r2SCAN with HSE06 band edges run on Ag2BeSiSe4 (I-4), Al on Si's site, in the growth that favours it most finished: defect formation energy E^f for a mid-gap Fermi level = -0.13 eV
DFT-r2SCAN run on FePd4Ag (Pmmm) finished: E_f = -0.09 eV atom⁻¹
DD-RSH-CAM run on orthorhombic BaSiN2 (#64), Si-site P (PSi) finished: trap level E_t − E_v (+1/−1) = 3.83 eV, trap depth E_c − E_t (+1/−1) = 0.97 eV
r2SCAN with HSE06 band edges run on K2ZrGe2O7 (C2/c), O vacancy, site 4e at 0 0.14 0.25 (remark: further charges may be stable) finished: trap level E_t − E_v (+2/0) = 2.73 eV, trap depth E_c − E_t (+2/0) = 3.21 eV
DFT-HSE06 run on tetragonal HfSiO4 (#141), Ti–Al defect pair (TiHf–AlSi) (remark: shallow levels aren't counted) finished: q_max (most positive stable charge) = 2 e, most negative stable charge state = -3 e
DFT-r2SCAN run on rock-salt ScS (Fm-3m), Ge substituting for Sc, 1 in 16 finished: substitution energy = 4.54 eV
DFT-HSE06 run on triclinic C20H17NO8S2 (#1) finished: calculated band gap = 3.64 eV
r2SCAN+rVV10 shifted to the HSE06 gap run on monoclinic Sr6P2NBr3 (#12) finished: calculated absorption edge offset above E_g = 0.17 eV, absorption threshold for vertical transitions at α = 10 μm⁻¹ = 2.85 eV, 589 nm absorption coefficient due to k-conserving transitions = 0.00 per μm, ideal PCE at 0.5 μm absorber thickness (direct transitions only) = 11.6 %
DFT-r2SCAN run on orthorhombic Ba4GaSbO8 (#65) finished: calculated smallest direct band-gap energy E_g,dir = 3.37 eV, calculated band gap including spin-orbit coupling = 3.37 eV
DFT-HSE06 run on Mg2Ga2Te2S3 (P-3m1), wavelength: 1310 finished: refractive index n at 1310 nm from the HSE06 band structure = 2.54, HSE06 birefringence at 1310 nm = 0.059
DFT-r2SCAN run on tetragonal BaCo2N2 (#140) finished: EFG tensor eigenvalue V_zz for Ba = -5.69 ×10²¹ V/m², η of the EFG at Ba = 0.12, magnitude of e²qQ/h at the Ba site = 32.5 MHz, maximum barium nuclear quadrupole resonance (NQR) frequency = 16.3 MHz, EFG tensor eigenvalue V_zz for Co = -3.53 ×10²¹ V/m², η of the EFG at Co = 0.39
AM05 run on tetragonal Li8Ag (#139) finished: V/N = 18.1 Å³ per atom
B1WC run on monoclinic Ta2O5 (#12), 6 GPa finished: calculated band gap = 3.44 eV; vs measured: Ta2O5 (phase not stated) at ambient pressure: band gap = 3.9 eV
DFT-r2SCAN run on cubic Mg2ZrPt (#216) finished: average Bader volume of Mg = 6.4 Å^3, average Bader volume of Zr = 17.0 Å^3, average Bader volume of Pt = 42.5 Å^3
r2SCAN+rVV10 run on monoclinic C10H16Br4Se (#15) finished: average net Bader charge per C atom = -0.03 e, average net Bader charge per H atom = 0.05 e, average net Bader charge per Se atom = 0.67 e, average net Bader charge per Br atom = -0.29 e
r2SCAN shifted to the HSE06 gap + spin-orbit coupling run on rhombohedral Tl3(B12H12)Cl (#166) finished: absorption threshold for vertical transitions at α = 1 μm⁻¹ = 4.50 eV, calculated absorption edge offset above E_g = 0.03 eV, absorption threshold for vertical transitions at α = 10 μm⁻¹ = 4.63 eV, 589 nm absorption coefficient due to k-conserving transitions = 0.00 per μm, ideal PCE at 0.5 μm absorber thickness (direct transitions only) = 0.0 %
DFT-r2SCAN run on monoclinic Li2NdPmSe4 (#10) (remark: 4f levels left out) finished: hull distance = 0.0 meV atom⁻¹, density = 5.19 g/cm^3
DFT-PBEsol run on monoclinic CsKPdI3Cl (#6) (remark: doubtful) finished: hole conductivity effective mass (directional harmonic mean) = 0.920 m₀
DFT-r2SCAN run on rhombohedral SrLa2ZrO6 (#146) finished: d_NN(Zr–O) = 2.09 angstrom, d_NN(La–O) = 2.34 angstrom, d_NN(Sr–O) = 2.42 angstrom
HSE06 + spin-orbit coupling run on orthorhombic Bi3ScO7 (#20), hole carriers finished: peak thermoelectric power factor per relaxation time at 300 K for a thermopower magnitude of 100 μV/K or more = 5.2 ×10¹⁰ W/(m K² s)
DFT-PBEsol run on orthorhombic Ga2Al2P3Sb (#35) finished: bulk modulus B_0 = 75 GPa
DFT-HSE06 run on monoclinic RbBiClF3 (#12) finished: calculated smallest direct band-gap energy E_g,dir = 5.58 eV, calculated band gap including spin-orbit coupling = 4.71 eV, calculated smallest direct gap including spin–orbit coupling (SOC) = 4.78 eV
r2SCAN shifted to the HSE06 gap run on monoclinic CaLuF5 (#15) finished: RI (long-wavelength limit) = 1.54, optical permittivity ε_opt = 2.36, real refractive index (589 nm) = 1.54, optical birefringence (λ → ∞) = 0.025, Δn at 589 nm = 0.026, Abbe's number = 110
DFT-r2SCAN run on tetragonal YNiBC (#129) finished: Drude plasma frequency = 3.37 eV, Fermi-surface rms average of v_F = 5.71 ×10⁵ m/s, bulk resistivity × electron mean free path = 26.4 ×10⁻¹⁶ Ω m², minimum plasma energy ħω_p = 3.26 eV, Drude plasma energy (maximum over directions) = 3.43 eV, product of bulk resistivity and mean free path (ρ_0λ) along the optimal axis = 26.4 ×10⁻¹⁶ Ω m²
DFT-r2SCAN run on SiO2 (C222) finished: first moment of the normalized silicon partial phonon density of states = 614 cm^-1, first moment of the normalized oxygen partial phonon density of states = 540 cm^-1
G₀W₀@r2SCAN (with r2SCAN's spin-orbit coupling added) run on rhombohedral CdTe (#160) finished: calculated lowest direct G₀W₀ quasiparticle gap including SOC = 1.64 eV, calculated offset of the smallest direct gap above the band gap in G0W0 with SOC = 0.00 eV
DFT-r2SCAN run on cubic Ag2ZrAl (#225) finished: C11 = 134 GPa, C12 = 120 GPa, C44 = 59.2 GPa
DFT-r2SCAN run on pyrite-type ZnS2, (110) face, S-terminated, with Zn2S2 beneath, from the bulk band edges finished: surface ionization potential = 5.47 eV
DFT-r2SCAN run on Ca5Cu2N4 (P4/ncc) finished: C11 = 109 GPa, C12 = 54.8 GPa, C13 = 42.2 GPa, C33 = 155 GPa, C44 = 29.7 GPa, C66 = 42.9 GPa
DFT-PBE run on trigonal EuMg2Sb2 (#164) finished: μ_spin(Eu) = 6.87 μ_B
DFT-r2SCAN run on monoclinic Sc6SnSi2Se3 (#12) finished: average Bader volume of Sc = 11.7 Å^3, average Bader volume of Sn = 34.7 Å^3, average Bader volume of Si = 30.9 Å^3, average Bader volume of Se = 30.3 Å^3
rev-vdW-DF2+SOC run on trigonal Hf3VSe7Te (#156) finished: calculated band gap = 0.00 eV